Simulation summary

r2SCAN run on Y₈AsP₄S₃ [R-3m, no. 166] finished: Y 4d contribution to N(EF) in states per eV per Y atom = 0.45, As 4s contribution to N(EF) in states per eV per As atom = 0.002, As 4p contribution to N(EF) in states per eV per As atom = 0.088, P 3p contribution to N(EF) in states per eV per P atom = 0.073, S 3p contribution to N(EF) in states per eV per S atom = 0.065